Calculated properties

crystal  symmetry  theory  remark  total spin moment [μB/formula unit]
V<sub>5</sub>O<sub>12</sub>  #5  r2SCAN+U  -  1.00
Sn<sub>4</sub>Cu<sub>3</sub>NiLuYb<sub>3</sub>  #26  r2SCAN meta-GGA  the magnetic order is undecided  0.00
InSb<sub>3</sub>S<sub>6</sub>  #11  r2SCAN+rVV10  -  0.00
HfGa<sub>2</sub>S<sub>4</sub>  #156  r2SCAN+rVV10  -  0.00
platinous sulfide (PtS)  #131  r2SCAN+D4  -  0.00
NbGe  P213  r2SCAN meta-GGA  -  0.00
Mg2FeO2(BO3)  Pbam  r2SCAN+U  -  0.00
SnHgCu<sub>2</sub>Te<sub>2</sub>S<sub>2</sub>  #5  r2SCAN+rVV10  -  0.00
AlNaTe<sub>2</sub>  #140  HSE06 hybrid DFT  -  0.00
In<sub>2</sub>Zn<sub>3</sub>Se<sub>6</sub>  #8  r2SCAN+rVV10  -  0.00
ReHfBa<sub>2</sub>O<sub>6</sub>  #123  r2SCAN meta-GGA  -  0.00
ZrThSe<sub>2</sub>S<sub>2</sub>  #10  r2SCAN+rVV10  -  0.00
TaTi<sub>2</sub>C<sub>2</sub>  #15  GGA-PBEsol  -  0.00
NiCs<sub>3</sub>Cl<sub>5</sub>  #63  r2SCAN+U  -  0.00
Co<sub>8</sub>W<sub>3</sub>Mo  #115  HSE12  another spin order may be lower  18.43
In<sub>2</sub>MnCoO<sub>6</sub>  #14  r2SCAN+U  -  6.0
Li12Ag6In  R-3  r2SCAN meta-GGA  -  0.00
Cu<sub>2</sub>BrCl<sub>3</sub>  #12  r2SCAN+rVV10  -  0.00
MoK<sub>2</sub>O<sub>3</sub>F<sub>2</sub>  #33  r2SCAN meta-GGA  -  0.00
copper trifluoride (CuF<sub>3</sub>)  #12  DFT-LDA  doubtful: a missing or small moment may come from starting with too little spin, or none  0.00
FeNi2Au  R-3m  GGA-PBEsol  another spin order may be lower  3.88
AlCu<sub>2</sub>Li  #194  r2SCAN meta-GGA  -  0.00
Bi<sub>2</sub>FeCoO<sub>8</sub>  #65  GGA-PBEsol  another spin order may be lower  4.25
Cu<sub>2</sub>PSe<sub>3</sub>  #58  r2SCAN+rVV10  -  0.00